PET-OMat-S (machine-learned potential) run on CoNi2Pd (I-4m2, No. 119) finished: cell volume = 96.09 Å³, number of formula units Z = 2